First-principles data

DFT (r2SCAN) run on ScAlO3 perovskite, at T = 600 K finished: lattice contribution to the thermal conductivity parallel to a = 5.8 W/mK, lattice thermal conductivity along [010] = 5.4 W/mK, c-axis lattice thermal conductivity = 6.2 W/mK